Calculated properties

We ran r2SCAN meta-GGA on Rh2BeH2 in I4/mmm, no. 139 and found that its unit-cell volume is 79.70 Å³, its number of formula units Z is 2 and its volume per atom is 7.970 Å³.
When Li3CuRh4O8 in R-3m, no. 166 is calculated with r2SCAN meta-GGA, the cell volume (hexagonal axes) is 462.7 Å³ and the number of formula units Z is 3.
We ran r2SCAN meta-GGA on Sc2CuO4 in I4/mmm, no. 139 and found that its unit-cell volume (Z = 2) is 149.1 Å³.
We ran vdW-DF-cx on L12 scandium trialuminide in Pm-3m, no. 221 and found that its cell volume is 68.16 Å³ and its number of formula units Z is 1.
We ran DFT (PBEsol) on α-NaFeO2-type SrHfN2 in R-3m and found that its cell volume V (hexagonal axes) is 167.8 Å³, its number of formula units Z is 3 and its volume per atom is 13.99 Å³.
When P2Te3 in C2/m, no. 12 is calculated with rev-vdW-DF2 (remark: doubtful: it relaxed to a cell whose proportions differ from the given one's by over 8%), the cell volume V (Z = 2) is 260.5 Å³.
When W4Si3C in Fmm2, no. 42 is calculated with DFT (PBEsol), the cell volume (32 atoms) is 436.2 Å³.
We ran r2SCAN meta-GGA on BaMg4Si3 in P4/mmm and found that its cell volume is 182.6 Å³ and its number of atoms in the cell is 8.
We ran r2SCAN+rVV10 on MgGaAlTe4 in I-4, no. 82 and found that its unit cell volume (14 atoms) is 448.1 Å³ and its volume per atom is 32.01 Å³.
When GdCoIn5 in P4/mmm is calculated with DFT (PBEsol), the cell volume (Z = 1) is 151.2 Å³.
We ran DFT (PBE) on Cs2PbSnBr3Cl3 in Cmmm and found that its unit cell volume is 799.2 Å³ and its number of atoms in the cell is 20.
When PuRhP in P63/mmc, no. 194 is calculated with r2SCAN meta-GGA, the unit cell volume is 111.9 Å³ and the number of formula units Z is 2.
When Ta2Be2CN2 in R-3m, no. 166 is calculated with r2SCAN meta-GGA, the unit cell volume (hexagonal axes) is 187.7 Å³ and the number of atoms in the cell is 21.
When BaAgGa in P4/nmm is calculated with HSE06 hybrid DFT, the conventional cell volume is 178.5 Å³ and the number of atoms in the cell is 6.
When Ge2SSe2Te in P3m1 is calculated with r2SCAN+rVV10, the volume of the conventional unit cell is 140.4 Å³ and the number of atoms in the cell is 6.
When Sc2LuAlO6 in P-6m2, no. 187 is calculated with DFT (PBEsol), the unit cell volume (Z = 1) is 119.0 Å³.
When BaLu2ZnSe5 in I4/mcm, no. 140 is calculated with HSE06 hybrid DFT, the unit cell volume (Z = 4) is 887.9 Å³.
We ran MACE-MPA-0+D3(BJ) (machine-learned potential) on α-germanium nitride and found that its cell volume is 353.0 Å³, its number of atoms in the cell is 28 and its volume per atom is 12.61 Å³.
We ran DFT (PBE) on PtCo2NiSi8 in R3m, no. 160 and found that its volume of the conventional unit cell (hexagonal axes, 36 atoms) is 496.8 Å³.
When NaBeAs in P63/mmc, no. 194 is calculated with DFT-LDA, the volume of the conventional unit cell is 106.0 Å³ and the number of atoms in the cell is 6.
We ran PET-OMat-S (machine-learned potential) on NaCl-type gadolinium nitride and found that its volume of the unit cell (Z = 4) is 124.2 Å³.
We ran r2SCAN+D3(BJ) on Pt2S3Se in P2/m and found that its conventional cell volume is 232.7 Å³ and its number of atoms in the cell is 12.
When Pb3Ge2S2Se3 in R3m, no. 160 is calculated with PET-OMat-S (machine-learned potential), the unit-cell volume (hexagonal axes, Z = 3) is 789.1 Å³.
When CaSmSi2 in Pmmn is calculated with r2SCAN meta-GGA, the unit cell volume (8 atoms) is 187.0 Å³.